{"compound": "Ce2In3Ge3", "space_group": "P1", "method": "DFT-r2SCAN", "cell volume (Z = 1) [Å³]": 202.4, "volume per atom [Å³]": 25.30}